First-principles data

Within linear response in PBEsol, CuAc₂ (space group P-3m1) is found to have an electron-phonon coupling λ of 0.92.
Within linear response in r2SCAN, half-Heusler CdCuSb is found to have an electron-phonon coupling λ of 0.32.
Within linear response in r2SCAN, YC₄ (space group Cmcm) is found to have an electron-phonon coupling λ of 0.27.
Within linear response in PBEsol, half-Heusler NiMgSb is found to have an electron-phonon coupling λ of 0.26.